Formula & Symmetry & Functional & Decomposition energy ΔE$_d$ (compound minus competing phases) [meV atom⁻¹] \\
\hline
rhombohedral ReNbLa$_2$N$_6$ & No. 146 & r2SCAN & -20 \\